Computed values

BaAu4Ge12 (space group Im-3) was studied in r2SCAN meta-GGA, where its volume of the unit cell (Z = 2) equals 692.9 Å³.
Within r2SCAN+rVV10, HfTiMnNiSi$_{2}$ (space group P2$_{1}$/m) is found to have a volume of the unit cell (Z = 2) of 169.8 Å³.
Within r2SCAN+U, Sr10FeRu4O20 (space group I4/m) is found to have a volume of the unit cell of 961.8 Å³ and a number of formula units Z of 2.
Within DFT (PBEsol), Al$_{2}$Ga$_{2}$S$_{5}$Se (space group C2) is found to have a volume of the unit cell of 361.0 Å³ and a number of formula units Z of 2.
Within r2SCAN+rVV10, Rb$_{2}$K$_{2}$AuSb (space group P$\bar{6}$m2) is found to have a volume of the unit cell of 225.0 Å³ and a number of formula units Z of 1.
AlSb (space group Pa-3) was studied in WC, where its volume of the unit cell equals 430.2 Å³ and its number of atoms in the cell equals 16.
MoSnS$_{2}$Te$_{2}$ (space group P$\bar{3}$m1) was studied in r2SCAN+rVV10 (remark: doubtful: the cell's symmetry or starting geometry may have kept it from a lower structure), where its volume of the unit cell (6 atoms) equals 141.2 Å³.
Within r2SCAN+U, K2WReO6 (space group Fm-3m) is found to have a volume of the unit cell of 481.2 Å³ and a number of formula units Z of 4.
CsCl-type TiRu was studied in DFT-LDA, where its volume of the unit cell (Z = 1) equals 27.72 Å³ and its volume per atom equals 13.86 Å³.
Mo$_{2}$CrRhN (space group P4/mmm) was studied in MACE-MPA-0 (machine-learned potential), where its volume of the unit cell equals 64.37 Å³, its number of atoms in the cell equals 5 and its volume per atom equals 12.87 Å³.
Within PET-OMat-S+D3(BJ) (machine-learned potential), Hg$_{3}$S$_{2}$Se (space group P3m1) is found to have a volume of the unit cell of 162.6 Å³ and a number of formula units Z of 1.
Cs$_{2}$CdZnF$_{6}$ (space group I4/mmm) was studied in MACE-MPA-0 (machine-learned potential), where its volume of the unit cell equals 346.2 Å³ and its number of atoms in the cell equals 20.
Ni$_{3}$Pd$_{5}$Ag (space group Cmmm) was studied in r2SCAN meta-GGA, where its volume of the unit cell equals 497.2 Å³ and its number of atoms in the cell equals 36.
Within r2SCAN meta-GGA, La4Ni3O10 (space group Cmce) is found to have a volume of the unit cell (68 atoms) of 828.9 Å³.
BaCaTiZrO$_{6}$ (space group F$\bar{4}$3m) was studied in MACE-MPA-0 (machine-learned potential), where its volume of the unit cell equals 545.1 Å³, its number of formula units Z equals 4 and its volume per atom equals 13.63 Å³.
Ta$_{4}$C$_{3}$ (space group R3m) was studied in r2SCAN+rVV10, where its volume of the unit cell (hexagonal axes, Z = 3) equals 256.6 Å³.
Ag5Pd (space group P-62m) was studied in PET-OMAD-S (machine-learned potential), where its volume of the unit cell equals 97.48 Å³ and its number of atoms in the cell equals 6.
SnHgS2 (space group P3m1) was studied in DFT (PBEsol), where its volume of the unit cell (Z = 1) equals 105.7 Å³ and its volume per atom equals 26.42 Å³.
Within r2SCAN meta-GGA, SrFe$_{2}$S$_{4}$ (space group I422) is found to have a volume of the unit cell (Z = 2) of 320.5 Å³ and a volume per atom of 22.89 Å³.
half-Heusler NbRuSb was studied in r2SCAN meta-GGA, where its volume of the unit cell equals 234.0 Å³, its number of atoms in the cell equals 12 and its volume per atom equals 19.50 Å³.
Within DFT (PBEsol), Ge$_{8}$S$_{3}$Se$_{5}$ (space group P2/m) is found to have a volume of the unit cell of 328.5 Å³ and a number of formula units Z of 1.
NiTlTe (space group C2/m) was studied in r2SCAN meta-GGA, where its volume of the unit cell equals 300.4 Å³ and its number of atoms in the cell equals 12.
BaSrHf2O6 (space group Fm-3m) was studied in r2SCAN meta-GGA, where its volume of the unit cell (40 atoms) equals 565.8 Å³.
LiBaAlF$_{6}$ (space group P312) was studied in PET-MAD-S 1.6 (machine-learned potential), where its volume of the unit cell (9 atoms) equals 126.1 Å³.